{"formula": "TiVS4", "sg": "C2/m", "xc": "r2SCAN+rVV10", "resistivity times mean free path along worst axis [×10⁻¹⁶ Ω m²]": 299, "spin polarisation of current [%]": 69}
{"formula": "PrIr2B2", "sg": "Fddd", "case": "(111) surface plane", "xc": "RPBE", "remark": "on (111), nearest to B", "barrier to splitting adsorbed N2 in RPBE [eV]": 1.40, "barrier to splitting gaseous N2 in RPBE [eV]": 1.21, "energy of N2's fragments side by side in RPBE [eV]": -0.56, "transition-state energy for splitting N2 in RPBE [eV]": 1.21}